As1 Ga2 Sb1 (P3m1, No. 156) / r²SCAN / unit cell volume: 103.2 Å³ / number of formula units Z: 1
Hf2ZrS4Te2 (C2/m) / vdW-DF-C09 / volume of the unit cell: 449.3 Å³ / number of atoms in the cell: 18
Pt2 Sc1 Zr1 (P-3m1, No. 164) / PBEsol / unit cell volume: 214.4 Å³ / number of formula units Z: 3
Ag8 Ni1 (I4/mmm, No. 139) / r²SCAN / volume of the conventional unit cell (Z = 2): 296.7 Å³
Ag1 Co2 Rh1 (P3m1, No. 156) / PET-OMat-S (machine-learned potential) / cell volume V: 54.19 Å³ / number of atoms in the cell: 4 / volume per atom: 13.55 Å³
ε-FeSi (P213) / AM05 / unit cell volume (Z = 4): 85.00 Å³
Al1 As4 B6 In1 P4 (P1, No. 1) / PBEsol / unit cell volume: 239.0 Å³ / number of atoms in the cell: 16
HgSnCl6 (R-3) / TM / unit cell volume (hexagonal axes): 593.2 Å³ / number of formula units Z: 3 / volume per atom: 24.72 Å³
Heusler Co2TiAl / r²SCAN-L / unit cell volume: 200.3 Å³ / number of atoms in the cell: 16 / volume per atom: 12.52 Å³
Li2HgSiS2Se2 (Fmm2) / LDA / unit cell volume (32 atoms): 670.2 Å³
Cu2AgAuGa4O8 (C2/m) / MACE-MPA-0 (machine-learned potential) / conventional cell volume (32 atoms): 385.0 Å³
O9 Pb3 Ti2 Zr1 (Cmm2, No. 35) / PBEsol / cell volume: 397.1 Å³ / number of atoms in the cell: 30 / volume per atom: 13.24 Å³
MgCu2-type SrAl2 (Fd-3m, No. 227) / SevenNet-0 (machine-learned potential) / volume of the conventional unit cell: 569.2 Å³ / number of atoms in the cell: 24
Li2 O4 Ti1 Zn1 (P21, No. 4) / PBEsol / unit cell volume (48 atoms): 538.6 Å³
H1 I3 Na4 (Pm-3m, No. 221) / PBEsol / cell volume V: 242.9 Å³ / number of atoms in the cell: 8 / volume per atom: 30.36 Å³
Sn3Ge3N8 (R3) / PBE / volume of the unit cell (hexagonal axes): 567.0 Å³ / number of formula units Z: 3 / volume per atom: 13.50 Å³
Al2 In1 N4 Y1 (I-4, No. 82) / PBEsol / conventional cell volume: 210.8 Å³ / number of atoms in the cell: 16 / volume per atom: 13.18 Å³
Ga1 Li1 O2 (R-3m, No. 166) / PBEsol / volume of the unit cell (hexagonal axes): 130.0 Å³ / number of atoms in the cell: 12
Al4 Ni1 Pt1 Ru2 (R-3m, No. 166) / PBEsol / volume of the unit cell (hexagonal axes): 313.2 Å³ / number of formula units Z: 3
MoP2 (Cmc21) / r²SCAN / conventional cell volume (12 atoms): 177.1 Å³
Ag2 Ga4 Hg1 La2 Zn1 (C222, No. 21) / PET-OMat-S (machine-learned potential) / cell volume: 430.6 Å³ / number of atoms in the cell: 20
Cu1 O2 Pt1 (Pmmm, No. 47) / r²SCAN+U / volume of the conventional unit cell (Z = 1): 47.76 Å³
Bi3 Pt2 Sn1 (Pm, No. 6) / r²SCAN+rVV10 / unit-cell volume: 153.1 Å³ / number of atoms in the cell: 6 / volume per atom: 25.52 Å³
Ga1 Te4 Y5 (C2/c, No. 15) / r²SCAN+rVV10 / conventional cell volume: 1142 Å³ / number of atoms in the cell: 40 / volume per atom: 28.55 Å³